DFT results

According to DFT-LDA, tetragonal Mn2RuAuSb2 [P-4m2] has a unit cell volume of 113.9 Å³, a number of atoms in the cell of 6 and a volume per atom of 18.98 Å³.
At the DFT-LDA level, RbNaTeCl6 [P312] shows a unit cell volume (Z = 1) of 271.8 Å³ and a volume per atom of 30.20 Å³.
At the r2SCAN+U level, tetragonal zinc chromate [I-4] shows a unit-cell volume (Z = 2) of 226.7 Å³ and a volume per atom of 18.89 Å³.
According to PET-MAD-S 1.6 (machine-learned potential), orthorhombic indium monosulfide has a conventional cell volume of 197.7 Å³, a number of atoms in the cell of 8 and a volume per atom of 24.71 Å³.
According to GGA-PBE, cubic rubidium hexafluorosilicate [Fm-3m] has a unit-cell volume (36 atoms) of 624.5 Å³ and a volume per atom of 17.35 Å³.
According to r2SCAN+rVV10, tetragonal Pt2B [P4/mmm] has a cell volume V (Z = 1) of 38.53 Å³.
At the BLYP level, rhombohedral Na2SrGeS4 [R3c] shows a cell volume V (hexagonal axes) of 3662 Å³ and a number of formula units Z of 18.
According to GGA-PBEsol, trigonal Ga3Al5N7P [P3m1] has a unit cell volume (16 atoms) of 187.1 Å³.
At the GGA-PBEsol level, Er3Zn4Si4 [C2/m] shows a cell volume V of 396.2 Å³ and a number of atoms in the cell of 22.
According to GGA-PBEsol, tetragonal BaY2ZnSe5 [I4/mcm] has a conventional cell volume (Z = 4) of 876.5 Å³.
At the r²SCAN level, orthorhombic Ga4PAsSb2 [Pmm2] shows a volume of the conventional unit cell of 199.8 Å³, a number of atoms in the cell of 8 and a volume per atom of 24.98 Å³.
According to AM05, A-lanthanum oxide has a volume of the unit cell of 80.20 Å³, a number of atoms in the cell of 5 and a volume per atom of 16.04 Å³.